Calculated properties

Within r²SCAN, Ba$_{3}$In$_{2}$O$_{5}$Cl$_{2}$ (space group No. 139) is found to have a unit cell volume (Z = 2) of 454.8 Å³.
Within r²SCAN, Hg$_{2}$PbS$_{3}$ (space group No. 164) is found to have a volume of the unit cell (6 atoms) of 136.5 Å³.
Within PBE, Cu$_{2}$InScO$_{4}$ (space group No. 10) is found to have a unit-cell volume of 110.7 Å³, a number of formula units Z of 1 and a volume per atom of 13.84 Å³.
EuCu$_{3}$Mn$_{4}$O$_{12}$ (space group No. 204) was studied in r²SCAN, where its cell volume equals 380.8 Å³ and its number of formula units Z equals 2.